PBEsol+DMFT run on Y4Co3Zn (space group No. 25), +1% biaxial strain in the (010) plane finished: electronic heat capacity coefficient γ = 38.464 mJ/(mol K²)
DFT-r2SCAN run on Pt2InS3 (space group No. 164) finished: energy above hull = 95 meV/atom, cohesive energy = 4.30 eV/atom, states at Fermi level = 0.26 per eV per atom, unenhanced Sommerfeld coefficient = 3.66 mJ/(mol K²), density = 8.53 g/cm³, formation energy with spin-orbit coupling = -0.518 eV/atom
DFT-r2SCAN run on Ba3Ga2 (space group C2/c) finished: cohesive energy = 2.76 eV/atom, states at Fermi level = 0.50 per eV per atom, unenhanced Sommerfeld coefficient = 5.90 mJ/(mol K²), density = 4.96 g/cm³
PBEsol+DMFT run on Pd2PtSn (space group No. 123), -1.5% biaxial strain in the (001) plane finished: electronic heat capacity coefficient γ = 1.876 mJ/(mol K²)
DFT-r2SCAN run on La2ScMg5 (space group No. 139) finished: energy above hull = 69 meV/atom, cohesive energy = 2.62 eV/atom, states at Fermi level = 0.85 per eV per atom, unenhanced Sommerfeld coefficient = 16.00 mJ/(mol K²), density = 3.44 g/cm³
DFT-r2SCAN run on Sc3ZrIn (space group C2/m) finished: energy above hull = 75 meV/atom, cohesive energy = 4.27 eV/atom, states at Fermi level = 0.79 per eV per atom, unenhanced Sommerfeld coefficient = 9.30 mJ/(mol K²), density = 4.80 g/cm³
r2SCAN+rVV10 run on RbMnSe2 (space group No. 119) finished: energy above hull = 130 meV/atom, cohesive energy = 3.40 eV/atom, states at Fermi level = 0.42 per eV per atom, unenhanced Sommerfeld coefficient = 3.92 mJ/(mol K²), density = 4.47 g/cm³
DFT-r2SCAN run on PtCuZn3 (space group No. 15) finished: energy above hull = 28 meV/atom, cohesive energy = 3.13 eV/atom, states at Fermi level = 0.29 per eV per atom, unenhanced Sommerfeld coefficient = 3.45 mJ/(mol K²), density = 11.2 g/cm³, formation energy with spin-orbit coupling = -0.320 eV/atom
DFT-r2SCAN run on TaNbV2Ni2 (space group Amm2) finished: energy above hull = 16 meV/atom, cohesive energy = 5.70 eV/atom, states at Fermi level = 0.85 per eV per atom, unenhanced Sommerfeld coefficient = 12.06 mJ/(mol K²), density = 9.90 g/cm³, formation energy with spin-orbit coupling = -0.195 eV/atom
PBEsol+DMFT run on Ru2Ir2Co (space group No. 71) finished: electronic heat capacity coefficient γ = 16.770 mJ/(mol K²)
DFT-r2SCAN run on Na2Tl2B10O17 (space group No. 15) finished: isochoric heat capacity (50 K) = 102 J/(mol K), isochoric heat capacity (100 K) = 186 J/(mol K), isochoric heat capacity (200 K) = 319 J/(mol K), isochoric heat capacity (298 K) = 425 J/(mol K), isochoric heat capacity (600 K) = 620 J/(mol K), isochoric heat capacity (1000 K) = 707 J/(mol K)
PBEsol+DMFT run on Mo2Al3 (space group No. 139) finished: electronic heat capacity coefficient γ = 6.630 mJ/(mol K²)
DFT-r2SCAN run on NiBi2 finished: volume change on forming from the elements = -14.1 %, heat of formation = 6.12 kJ/mol, energy above competing phases = 6.0 kJ/mol, Young's modulus = 49.9 GPa, bulk modulus = 43 GPa, shear modulus = 19 GPa
DFT-r2SCAN run on Zr2NiP (space group No. 11) finished: isochoric heat capacity (50 K) = 18.0 J/(mol K), isochoric heat capacity (100 K) = 54.0 J/(mol K), isochoric heat capacity (200 K) = 82.8 J/(mol K), isochoric heat capacity (298 K) = 91.6 J/(mol K), isochoric heat capacity (600 K) = 97.6 J/(mol K), isochoric heat capacity (1000 K) = 98.8 J/(mol K)
DFT-r2SCAN run on Au2SbSe (space group No. 8) finished: energy above hull = 94 meV/atom, cohesive energy = 3.02 eV/atom, states at Fermi level = 0.27 per eV per atom, unenhanced Sommerfeld coefficient = 2.56 mJ/(mol K²), density = 10.19 g/cm³, formation energy with spin-orbit coupling = -0.044 eV/atom
PBEsol+DMFT run on TiVS4 (space group No. 10) finished: electronic heat capacity coefficient γ = 16.266 mJ/(mol K²)